First-principles data

formula; symmetry; method; result
TaNb2Tc3; P4/mmm; DFT (r2SCAN); "unit cell volume (Z = 1) 95.94 Å³; volume per atom 15.99 Å³"
MgPd2Al2; P-1; DFT-PBEsol; "unit cell volume 79.61 Å³; number of formula units Z 1; volume per atom 15.92 Å³"
Sc4ZrN5; I4/m; DFT (r2SCAN); "unit cell volume 229.6 Å³; number of atoms in the cell 20; volume per atom 11.48 Å³"
lonsdaleite (carbon); -; SCC-DFTB (tight binding); "unit cell volume 22.57 Å³; number of atoms in the cell 4; volume per atom 5.643 Å³"
Ti4RuCoCu2; P4mm; PET-OMat-S (machine-learned potential); "unit cell volume 113.9 Å³; number of atoms in the cell 8; volume per atom 14.24 Å³"
alpha-calcium tetraborate; -; MS2; unit cell volume (Z = 8) 950.4 Å³
GaAl5N6; P3m1; DFT (LDA); "unit cell volume 124.6 Å³; number of formula units Z 1; volume per atom 10.38 Å³"
Ag5Al3; C2/m; DFT-PBEsol; "unit cell volume 257.9 Å³; number of atoms in the cell 16; volume per atom 16.12 Å³"
TaNbO5; Pm; PW91; "unit cell volume 100.2 Å³; number of formula units Z 1; volume per atom 14.31 Å³"
NaYbS2; R-3m; HSEsol; unit cell volume (hexagonal axes, 12 atoms) 256.9 Å³
silver(I) permanganate (AgMnO4); P2_1/c; DFT (r2SCAN); "unit cell volume (Z = 4) 323.1 Å³; volume per atom 13.46 Å³"
Ba2PtNi3; R-3m; DFT (r2SCAN); "unit cell volume (hexagonal axes) 337.2 Å³; number of atoms in the cell 18"
Mo2W3Al; Cm; EAM (force field); "unit cell volume 193.6 Å³; number of atoms in the cell 12"
Cd2SeTe; Ima2; DFT (r2SCAN); "unit cell volume 1024 Å³; number of formula units Z 8"
ZrW; R-3m; DFT (r2SCAN); unit cell volume (hexagonal axes, Z = 33) 1304 Å³
Ga2Al2TeS3Se2; P1; DFT-PBEsol; "unit cell volume 242.6 Å³; number of atoms in the cell 10"
SrAg2F4; I4/mcm; r²SCAN+rVV10; "unit cell volume (Z = 4) 445.5 Å³; volume per atom 15.91 Å³"
LaYCo2CSi2; Cm; PET-OMat-S (machine-learned potential); "unit cell volume 229.6 Å³; number of atoms in the cell 14"
magnesium boronitride (Mg3BN3); P6_3/m; DFT (r2SCAN); unit cell volume (Z = 2) 140.5 Å³
RbBa4Sb3O; I4/mcm; SevenNet-0 (machine-learned potential); unit cell volume (Z = 4) 1382 Å³
Y6CoBr10; P-1; hybrid DFT (HSE06); "unit cell volume 546.6 Å³; number of atoms in the cell 17"
sodium cuprate(III) (NaCuO2); C2/m; MACE-MPA-0 (machine-learned potential); "unit cell volume 98.57 Å³; number of atoms in the cell 8; volume per atom 12.32 Å³"
Ti2SiGe3; C2; DFT-PBEsol; unit cell volume (12 atoms) 180.8 Å³
Hg4Se3Te; R3m; DFT-PBEsol; "unit cell volume (hexagonal axes) 725.1 Å³; number of atoms in the cell 24"